Simulation summary

Crystal & Space group & Functional & Direct optical absorption onset E$_{onset}$ at 1 μm⁻¹ [eV] & Calculated E$_{onset}$ − E$_{g}$ [eV] & Direct optical absorption onset E$_{onset}$ at 10 μm⁻¹ [eV] & Direct optical absorption coefficient α at λ = 589 nm [per μm] & Ideal solar cell efficiency for a 0.5 μm thick absorber with direct absorption only [%] \\
\hline
Zn(O2)Cl2 & P-1 & r2SCAN+rVV10 shifted to the HSE06 gap & 5.02 & 0.09 & 5.13 & 0.00 & 0.0 \\
CsNbMoO$_{6}$ & P3 & r2SCAN shifted to the HSE06 gap & 4.66 & 0.16 & 4.74 & 0.00 & 0.0 \\
NaFeF3 & Cmcm & r2SCAN+U shifted to the HSE06 gap & 4.27 & 0.50 & 7.93 & 0.00 & 0.0 \\
CsB$_{5}$O$_{8}$ (cesium pentaborate) & P2$_{1}$/c & r2SCAN shifted to the HSE06 gap & 8.32 & 0.51 & 8.46 & 0.00 & 0.0 \\
CsRbAuCl & R3m & r2SCAN+rVV10 shifted to the HSE06 gap & 3.63 & 0.31 & 3.68 & 0.00 & 0.7 \\
C$_{6}$H$_{6}$N$_{4}$S$_{2}$ & P2$_{1}$/c & r2SCAN+rVV10 shifted to the HSE06 gap & 3.62 & 0.00 & 3.64 & 0.00 & 0.8 \\
AgCdVO4 & Pnma & r2SCAN shifted to the HSE06 gap & 3.92 & 0.39 & 4.04 & 0.00 & 0.1 \\
Na$_{3}$AlSe$_{3}$ & P2$_{1}$/c & r2SCAN+rVV10 shifted to the HSE06 gap & 3.78 & 0.29 & 4.45 & 0.00 & 0.3 \\
Ba3Al3N5 & P-1 & r2SCAN shifted to the HSE06 gap & 2.96 & 0.16 & 3.74 & 0.00 & 4.3 \\
K$_{2}$Au$_{2}$SnS$_{4}$ & P$\bar{1}$ & r2SCAN+rVV10 shifted to the HSE06 gap & 3.14 & 0.47 & 3.54 & 0.00 & 3.0 \\
SrTi(BO$_{3}$)$_{2}$ & R$\bar{3}$ & r2SCAN shifted to the HSE06 gap & 4.96 & 0.13 & 5.05 & 0.00 & 0.0 \\
Ba$_{4}$Sn$_{3}$O$_{10}$ & Cmce & r2SCAN shifted to the HSE06 gap & 4.89 & 0.24 & 5.61 & 0.00 & 0.0 \\